DFT results

1. beta-MoB (space group #63): PET-OMAD-S (machine-learned potential) unit cell volume (8 atoms) 81.35 Å³, volume per atom 10.17 Å³
2. Zr6CoIn2 (space group P-62m): BEEF-vdW conventional cell volume 195.5 Å³, number of formula units Z 1, volume per atom 21.73 Å³
3. ordered Cd0.25Hg0.75Se (space group #215): r2SCAN cell volume (8 atoms) 236.0 Å³
4. HfZrIn2 (space group #11): PBEsol volume of the unit cell 177.8 Å³, number of formula units Z 2, volume per atom 22.23 Å³
5. Cu4Au5 (space group I4/mmm): r2SCAN unit cell volume (Z = 2) 269.6 Å³
6. Fe2VSi (space group #225): r2SCAN unit cell volume (Z = 4) 178.4 Å³, volume per atom 11.15 Å³
7. CrB-type ScSi: revPBE+D3 unit cell volume (8 atoms) 137.2 Å³
8. AuBiOSe (space group #67): LDA unit-cell volume 302.2 Å³, number of atoms in the cell 16
9. Dy2Ni3B6 (space group #65): r2SCAN volume of the conventional unit cell 229.5 Å³, number of formula units Z 2
10. Mo2PtNi (space group P4/mmm): rMS-RPBEl cell volume V (4 atoms) 56.06 Å³
11. La2NiPtGa4Al8 (space group #139): r2SCAN unit-cell volume 588.7 Å³, number of formula units Z 2, volume per atom 18.40 Å³
12. In2GaAl3P6 (space group #157): PBE cell volume V (Z = 1) 270.6 Å³, volume per atom 22.55 Å³
13. GeS2 (space group #137): PET-MAD-S 1.6+D3(BJ) (machine-learned potential) unit-cell volume (6 atoms) 134.3 Å³
14. Ti4Sn2CN (space group P-3m1): PET-OMat-S (machine-learned potential) unit-cell volume 118.6 Å³, number of formula units Z 1
15. NiTi11O24 (space group #12): r2SCAN+U cell volume 741.6 Å³, number of formula units Z 2
16. B4N2PAs (space group P3m1): PET-OMat-S (machine-learned potential) cell volume V (8 atoms) 74.65 Å³, volume per atom 9.331 Å³
17. Mg2TaN3 (space group #36): r2SCAN volume of the conventional unit cell 316.2 Å³, number of formula units Z 4
18. CsCl-type TiRu: PET-MAD-S 1.6 (machine-learned potential) cell volume V (Z = 1) 29.03 Å³
19. Ta2Ni3Si (space group #194): r2SCAN conventional cell volume (Z = 2) 154.0 Å³
20. Nb2Fe (space group #140): HISS unit cell volume (Z = 4) 183.6 Å³
21. Ni2AsBr (space group #115): MACE-MPA-0 (machine-learned potential) conventional cell volume 75.99 Å³, number of atoms in the cell 4
22. NaSrPt2H6 (space group #123): r2SCAN cell volume (Z = 1) 103.1 Å³, volume per atom 10.31 Å³
23. TaRhCu2 (space group #139): SCAN unit-cell volume 107.3 Å³, number of formula units Z 2
24. MgCd3Te8 (space group #148): r2SCAN+rVV10 unit cell volume (hexagonal axes) 1093 Å³, number of formula units Z 3, volume per atom 30.36 Å³